{"formula": "CuAl5Te8", "sg": "C2", "xc": "r2SCAN+rVV10", "energy above the convex hull [meV per atom]": 0.0, "cohesive energy [eV per atom]": 3.55, "density [g cm⁻³]": 4.80, "spin-orbit-corrected formation energy per atom [eV per atom]": -0.481}
{"formula": "La3Rh4Sn4", "sg": "I-43m", "xc": "r2SCAN meta-GGA", "C_abs/V of a small sphere in water (400–700 nm) [μm²/μm³]": 15, "C_abs/V of a small sphere in water (700–1350 nm) [μm²/μm³]": 4.5}
{"formula": "Sc4Ru2CuIn", "sg": "R-3m", "xc": "r2SCAN meta-GGA", "E_f [eV per atom]": -0.49}
{"formula": "Fe2Rh6Ir", "sg": "C2/m", "xc": "r2SCAN meta-GGA", "E_f [eV per atom]": -0.05}
{"formula": "TiIr1.5Pt1.5", "sg": "Pm-3m", "case": "random substitutional alloy", "xc": "r2SCAN meta-GGA", "average Ti–Pt bond length [Å]": 2.76, "average Ti–Ir bond length [Å]": 2.73, "mean nearest-neighbour Pt–Pt distance [Å]": 2.76, "average Pt–Ir bond length [Å]": 2.75, "mean nearest-neighbour Ir–Ir distance [Å]": 2.73}
{"formula": "Pd9AuIn2", "sg": "P4/mmm", "xc": "r2SCAN meta-GGA", "lightness in the CIE L*a*b* color space": 82, "a*": 0.00, "b* value": 6, "CIELAB chroma": 6}
{"formula": "a-SiZrOxNy (Si:Zr = 89:11, O:N = 24:76)", "xc": "r2SCAN+rVV10", "remark": "a learned potential made the glass; this method failed its lab check; its conductivities tend to be low", "Allen–Feldman (AF) thermal conductivity at T = 300 K [W m⁻¹ K⁻¹]": 1.15, "thermal diffusivity κ/(ρc) at 300 K [mm²/s]": 0.555}
{"formula": "anti-Ruddlesden-Popper Sr4P2O", "sg": "I4/mmm", "xc": "r2SCAN + spin-orbit coupling", "valence-band Δ_SO [eV]": 0.058, "spin-orbit-induced spin splitting in the valence band [meV]": 0.00, "spin-splitting parameter α of the valence band [eV Å]": 0.00, "spin splitting of the conduction band [meV]": 0.00, "CB spin-splitting coefficient α [eV Å]": 0.00}